At the EAM (force field) level, Pt2Al3 (space group P-3m1) shows an average volume per atom of 16.4 Å³ per atom.
At the PBE force theorem level, MnFeCo2 (space group Fm-3m) (transition: Curie) shows a θ_CW (magnetic force theorem) of 1590 K, a spin-wave bandwidth (magnetic force theorem) of 894 meV and a spin-wave stiffness constant (magnetic force theorem) of 513 meV Å².